crystal, symmetry, functional, result
3C-Ag, -, PBE+rVV10L, volume of the conventional unit cell (4 atoms) 69.58 Å³
AgAlSe2, P-4m2, DFT (PBEsol), volume of the conventional unit cell 96.27 Å³; number of formula units Z 1
SnSi2Ge2, Cm, HSEsol, volume of the conventional unit cell (20 atoms) 465.2 Å³
zinc-blende AlAs, -, DFT (r2SCAN), volume of the conventional unit cell (8 atoms) 182.9 Å³; volume per atom 22.86 Å³
La3GeCl3, I4132, r2SCAN+rVV10, volume of the conventional unit cell (56 atoms) 1691 Å³; volume per atom 30.20 Å³
Y2CdS4 thiospinel, -, r2SCAN+rVV10, volume of the conventional unit cell 1407 Å³; number of formula units Z 8
Rb2AgCl7, C2/m, DFT (PBEsol), volume of the conventional unit cell (Z = 2) 585.0 Å³; volume per atom 29.25 Å³
Cs3RbPb4Br12, Im-3m, hybrid DFT (HSE06), volume of the conventional unit cell 1690 Å³; number of formula units Z 2